With r2SCAN, we obtain for BaPd<sub>5</sub>Sb<sub>2</sub> (space group Immm, no. 71) an optical absorption per unit volume of a small spherical particle in water between 400 and 700 nm of 24 μm²/μm³ and an optical absorption per unit volume of a small spherical particle in water between 700 and 1350 nm of 7.8 μm²/μm³.

Calculations on LaPt<sub>2</sub>Au<sub>3</sub> (space group P6/mmm, no. 191) with r2SCAN yield an optical absorption per unit volume of a small spherical particle in water between 400 and 700 nm of 18 μm²/μm³ and an optical absorption per unit volume of a small spherical particle in water between 700 and 1350 nm of 4.2 μm²/μm³.

Calculations on TiAuZn<sub>6</sub> (space group P4/mmm, no. 123) with r2SCAN yield an optical absorption per unit volume of a small spherical particle in water between 400 and 700 nm of 11 μm²/μm³ and an optical absorption per unit volume of a small spherical particle in water between 700 and 1350 nm of 4.6 μm²/μm³.

With r2SCAN, we obtain for Ba3Zn11 (space group Immm) an optical absorption per unit volume of a small spherical particle in water between 400 and 700 nm of 17 μm²/μm³ and an optical absorption per unit volume of a small spherical particle in water between 700 and 1350 nm of 6.2 μm²/μm³.

With r2SCAN, we obtain for SrPd<sub>4</sub>Pt (space group Cmmm, no. 65) an optical absorption per unit volume of a small spherical particle in water between 400 and 700 nm of 18 μm²/μm³ and an optical absorption per unit volume of a small spherical particle in water between 700 and 1350 nm of 4.3 μm²/μm³.

Calculations on ZrCo<sub>4</sub>Zn<sub>8</sub> (space group I4/mmm, no. 139) with r2SCAN yield an optical absorption per unit volume of a small spherical particle in water between 400 and 700 nm of 16 μm²/μm³ and an optical absorption per unit volume of a small spherical particle in water between 700 and 1350 nm of 5.2 μm²/μm³.

With r2SCAN, we obtain for Fe<sub>4</sub>Co (space group I4/mmm, no. 139) an optical absorption per unit volume of a small spherical particle in water between 400 and 700 nm of 14 μm²/μm³ and an optical absorption per unit volume of a small spherical particle in water between 700 and 1350 nm of 5.9 μm²/μm³.

Calculations on CaAu<sub>4</sub>Zn<sub>9</sub> (space group I4/mcm, no. 140) with r2SCAN yield an optical absorption per unit volume of a small spherical particle in water between 400 and 700 nm of 15 μm²/μm³ and an optical absorption per unit volume of a small spherical particle in water between 700 and 1350 nm of 3.3 μm²/μm³.

Calculations on AuSnSe<sub>2</sub> (space group R-3m, no. 166) with r2SCAN yield an optical absorption per unit volume of a small spherical particle in water between 400 and 700 nm of 9.6 μm²/μm³ and an optical absorption per unit volume of a small spherical particle in water between 700 and 1350 nm of 5.9 μm²/μm³.

With r2SCAN, we obtain for CaIrGaAl (space group C2/m, no. 12) an optical absorption per unit volume of a small spherical particle in water between 400 and 700 nm of 23 μm²/μm³ and an optical absorption per unit volume of a small spherical particle in water between 700 and 1350 nm of 6.0 μm²/μm³.

With r2SCAN, we obtain for Zr<sub>2</sub>Cu<sub>3</sub>Zn<sub>4</sub> (space group Fmmm, no. 69) an optical absorption per unit volume of a small spherical particle in water between 400 and 700 nm of 15 μm²/μm³ and an optical absorption per unit volume of a small spherical particle in water between 700 and 1350 nm of 3.8 μm²/μm³.

With r2SCAN, we obtain for Ti<sub>2</sub>P (space group Pnma, no. 62) an optical absorption per unit volume of a small spherical particle in water between 400 and 700 nm of 14 μm²/μm³ and an optical absorption per unit volume of a small spherical particle in water between 700 and 1350 nm of 5.0 μm²/μm³.

Calculations on Nb<sub>2</sub>Ga (space group P4<sub>2</sub>/mnm, no. 136) with r2SCAN yield an optical absorption per unit volume of a small spherical particle in water between 400 and 700 nm of 12 μm²/μm³ and an optical absorption per unit volume of a small spherical particle in water between 700 and 1350 nm of 3.7 μm²/μm³.

With r2SCAN, we obtain for CaNiSn<sub>4</sub> (space group Cmcm, no. 63) an optical absorption per unit volume of a small spherical particle in water between 400 and 700 nm of 13 μm²/μm³ and an optical absorption per unit volume of a small spherical particle in water between 700 and 1350 nm of 3.8 μm²/μm³.

With r2SCAN, we obtain for Li<sub>5</sub>Cu<sub>4</sub>P<sub>6</sub> (space group Immm, no. 71) an optical absorption per unit volume of a small spherical particle in water between 400 and 700 nm of 9.5 μm²/μm³ and an optical absorption per unit volume of a small spherical particle in water between 700 and 1350 nm of 17 μm²/μm³.

Calculations on PdSnSb (space group F-43m, no. 216) with r2SCAN yield an optical absorption per unit volume of a small spherical particle in water between 400 and 700 nm of 15 μm²/μm³ and an optical absorption per unit volume of a small spherical particle in water between 700 and 1350 nm of 5.4 μm²/μm³.

With r2SCAN, we obtain for MgPtAl<sub>4</sub> (space group Cmcm, no. 63) an optical absorption per unit volume of a small spherical particle in water between 400 and 700 nm of 11 μm²/μm³ and an optical absorption per unit volume of a small spherical particle in water between 700 and 1350 nm of 3.7 μm²/μm³.

With r2SCAN, we obtain for CeGa (space group Cmcm, no. 63) an optical absorption per unit volume of a small spherical particle in water between 400 and 700 nm of 20 μm²/μm³ and an optical absorption per unit volume of a small spherical particle in water between 700 and 1350 nm of 5.1 μm²/μm³.

With r2SCAN, we obtain for SrAl<sub>2</sub>Si<sub>2</sub> (space group Pnma, no. 62) an optical absorption per unit volume of a small spherical particle in water between 400 and 700 nm of 6.1 μm²/μm³ and an optical absorption per unit volume of a small spherical particle in water between 700 and 1350 nm of 0.88 μm²/μm³.

Calculations on Mg<sub>6</sub>GaBi (space group Amm2, no. 38) with r2SCAN yield an optical absorption per unit volume of a small spherical particle in water between 400 and 700 nm of 7.9 μm²/μm³ and an optical absorption per unit volume of a small spherical particle in water between 700 and 1350 nm of 2.3 μm²/μm³.

Calculations on Nb<sub>2</sub>VFe (space group P4/mmm, no. 123) with r2SCAN yield an optical absorption per unit volume of a small spherical particle in water between 400 and 700 nm of 11 μm²/μm³ and an optical absorption per unit volume of a small spherical particle in water between 700 and 1350 nm of 3.6 μm²/μm³.

Calculations on Zr<sub>6</sub>P<sub>2</sub>O (space group C2/m, no. 12) with r2SCAN yield an optical absorption per unit volume of a small spherical particle in water between 400 and 700 nm of 15 μm²/μm³ and an optical absorption per unit volume of a small spherical particle in water between 700 and 1350 nm of 5.0 μm²/μm³.

Calculations on TiTaCrMn (space group F-43m, no. 216) with r2SCAN yield an optical absorption per unit volume of a small spherical particle in water between 400 and 700 nm of 8.0 μm²/μm³ and an optical absorption per unit volume of a small spherical particle in water between 700 and 1350 nm of 6.2 μm²/μm³.

With r2SCAN+rVV10, we obtain for Hf<sub>4</sub>AsTe<sub>5</sub> (space group C2/m, no. 12) an optical absorption per unit volume of a small spherical particle in water between 400 and 700 nm of 18 μm²/μm³ and an optical absorption per unit volume of a small spherical particle in water between 700 and 1350 nm of 4.3 μm²/μm³.